According to r2SCAN+rVV10, Ba6GaI5 (C2/m) has a total DOS at the Fermi energy calculated with SOC of 0.42 per eV per atom. According to r2SCAN meta-GGA, PdUAs2 (P4/nmm, no. 129) has a total DOS at the Fermi energy calculated with SOC of 0.52 per eV per atom. At the r2SCAN meta-GGA level, NbTaSe3 (P21/m, no. 11) shows a total DOS at the Fermi energy calculated with SOC of 0.32 per eV per atom. At the r2SCAN meta-GGA level, AuPt2Fe (R-3m, no. 166) shows a total DOS at the Fermi energy calculated with SOC of 0.61 per eV per atom. At the r2SCAN meta-GGA level, FeSn3 (I41/acd) shows a total DOS at the Fermi energy calculated with SOC of 0.41 per eV per atom. According to r2SCAN meta-GGA, HfCe2Li3S6 (C2/m, no. 12) has a total DOS at the Fermi energy calculated with SOC of 0.38 per eV per atom. According to r2SCAN+rVV10, Ba2BiAs2 (Cmmm) has a total DOS at the Fermi energy calculated with SOC of 0.24 per eV per atom. According to r2SCAN+rVV10, Bi4Pd2Ba3 (C2/m, no. 12) has a total DOS at the Fermi energy calculated with SOC of 0.40 per eV per atom. At the r2SCAN meta-GGA level, Fe10ZrHf (Pmmm, no. 47) shows a total DOS at the Fermi energy calculated with SOC of 0.49 per eV per atom and a binding energy per atom relative to free atoms (SOC included) of 4.83 eV/atom. At the r2SCAN meta-GGA level, Al3PtTi2 (Cmmm, no. 65) shows a total DOS at the Fermi energy calculated with SOC of 0.34 per eV per atom and a binding energy per atom relative to free atoms (SOC included) of 4.92 eV/atom. At the r2SCAN meta-GGA level, Ir9CoTi2 (P4/mmm, no. 123) shows a total DOS at the Fermi energy calculated with SOC of 0.68 per eV per atom and a binding energy per atom relative to free atoms (SOC included) of 6.45 eV/atom. At the r2SCAN+rVV10 level, TaTiSe (P4/nmm, no. 129) shows a total DOS at the Fermi energy calculated with SOC of 0.53 per eV per atom. According to r2SCAN meta-GGA, Ir3Ta2Ti (Cmmm, no. 65) has a total DOS at the Fermi energy calculated with SOC of 0.64 per eV per atom and a binding energy per atom relative to free atoms (SOC included) of 7.21 eV/atom. According to r2SCAN meta-GGA, Fe2Pu3N6 (I4/mmm) has a total DOS at the Fermi energy calculated with SOC of 0.49 per eV per atom. At the r2SCAN+rVV10 level, Pu2Br4Cl (R-3m, no. 166) shows a total DOS at the Fermi energy calculated with SOC of 1.29 per eV per atom. According to r2SCAN meta-GGA, BiIrCa4 (C2/c, no. 15) has a total DOS at the Fermi energy calculated with SOC of 0.43 per eV per atom. According to r2SCAN meta-GGA, AuY6Se2S3 (C2/m, no. 12) has a total DOS at the Fermi energy calculated with SOC of 0.31 per eV per atom. At the r2SCAN meta-GGA level, Sc2Ni2Pt (P4/mbm) shows a total DOS at the Fermi energy calculated with SOC of 0.63 per eV per atom and a binding energy per atom relative to free atoms (SOC included) of 5.16 eV/atom. According to r2SCAN meta-GGA, LaNiIrGa2 (P4/nmm) has a total DOS at the Fermi energy calculated with SOC of 0.50 per eV per atom. At the r2SCAN+rVV10 level, Y5SbS5 (C2/m, no. 12) shows a total DOS at the Fermi energy calculated with SOC of 0.28 per eV per atom. According to r2SCAN meta-GGA, Ir3ThB2 (P6/mmm, no. 191) has a total DOS at the Fermi energy calculated with SOC of 0.31 per eV per atom. According to r2SCAN+rVV10, K3La2PaSe6 (C2/m) has a total DOS at the Fermi energy calculated with SOC of 0.46 per eV per atom. At the r2SCAN meta-GGA level, ZnAu2Ca8 (Cm, no. 8) shows a total DOS at the Fermi energy calculated with SOC of 0.69 per eV per atom. According to r2SCAN+rVV10, TaSb (P4/nmm, no. 129) has a total DOS at the Fermi energy calculated with SOC of 0.17 per eV per atom. According to r2SCAN meta-GGA, CuPt4Ca2Ge3 (P-4m2, no. 115) has a total DOS at the Fermi energy calculated with SOC of 0.55 per eV per atom. At the r2SCAN meta-GGA level, SnPd2La2 (P4/mbm, no. 127) shows a total DOS at the Fermi energy calculated with SOC of 0.52 per eV per atom. According to r2SCAN+rVV10, W3Te2Se2S2 (P3m1, no. 156) has a total DOS at the Fermi energy calculated with SOC of 0.04 per eV per atom. At the r2SCAN meta-GGA level, SnZnAg (I4/mmm, no. 139) shows a total DOS at the Fermi energy calculated with SOC of 0.27 per eV per atom. According to r2SCAN+rVV10, Pd3La4Te8 (P-4m2, no. 115) has a total DOS at the Fermi energy calculated with SOC of 0.14 per eV per atom. According to r2SCAN+rVV10, In5MgTe8 (C2, no. 5) has a total DOS at the Fermi energy calculated with SOC of 0.29 per eV per atom. At the r2SCAN meta-GGA level, TlCdMgEu (F-43m, no. 216) shows a total DOS at the Fermi energy calculated with SOC of 0.45 per eV per atom. According to r2SCAN meta-GGA, Zr2Pt9Sn (P4/mmm) has a total DOS at the Fermi energy calculated with SOC of 0.16 per eV per atom.